Simulation summary

compound & space group & system & method & remark & result \\
\hline
ZnYScSSe3 & P1 & on the lattice of ZnScInSSe3 & PBEsol & - & lowest optical phonon at the zone centre (negative if imaginary) 59.38 cm⁻¹; mean electronic relative permittivity 6.605; long-wavelength refractive index (mean over directions) 2.570 \\
trigonal BaCo$_{2}$F$_{6}$ & P$\bar{3}$1m & - & HSE06 & - & lowest optical phonon at the zone centre (negative if imaginary) 82.92 cm⁻¹ \\
tetragonal BaCdPt$_{2}$Al & I$\bar{4}$m2 & lattice parameters set to BaCdPt$_{2}$In values & HSE06 & - & lowest optical phonon at the zone centre (negative if imaginary) 50.41 cm⁻¹ \\
orthorhombic CuSn$_{4}$ & Ccce & +2% axial strain in the [010] direction & HSE06 & - & lowest optical phonon at the zone centre (negative if imaginary) 35.27 cm⁻¹ \\
orthorhombic ordered CdS$_{0.6}$Te$_{0.4}$ & Imm2 & - & PBEsol & - & lowest optical phonon at the zone centre (negative if imaginary) 29.49 cm⁻¹; mean lattice thermal conductivity at 300 K 3.914 W/(m K); mean lattice thermal conductivity at 300 K with a single isotope of each element 3.967 W/(m K) \\
orthorhombic HfCoCuAl & Pmm2 & - & PBEsol & - & lowest optical phonon at the zone centre (negative if imaginary) 102.0 cm⁻¹ \\
Sc3TiO & Pm-3m & - & SevenNet-l3i5 (machine-learned potential) & not the ground state & lowest optical phonon at the zone centre (negative if imaginary) 134.2 cm⁻¹ \\
orthorhombic SrYAuSTe$_{2}$ & Cmcm & - & PBEsol & - & lowest optical phonon at the zone centre (negative if imaginary) 25.79 cm⁻¹ \\
LiLa2AuO2Te2 & P-4m2 & - & r2SCAN+D3(BJ) & - & lowest optical phonon at the zone centre (negative if imaginary) 34.38 cm⁻¹; mean electronic relative permittivity 7.675; long-wavelength refractive index (mean over directions) 2.770 \\
tetragonal K$_{2}$ZnCl$_{4}$ (potassium tetrachlorozincate) & I4/mmm & lattice parameters set to Rb$_{2}$ZnCl$_{4}$ values & r²SCAN & - & lowest optical phonon at the zone centre (negative if imaginary) 58.17 cm⁻¹ \\
orthorhombic RePd$_{5}$ & Cmmm & - & PBEsol & - & lowest optical phonon at the zone centre (negative if imaginary) 118.6 cm⁻¹ \\
trigonal Sb$_{3}$GaP$_{4}$ & P3m1 & lattice parameters set to In$_{3}$GaP$_{4}$ values & MACE-MPA-0 (machine-learned potential) & - & lowest optical phonon at the zone centre (negative if imaginary) -46.35 cm⁻¹ \\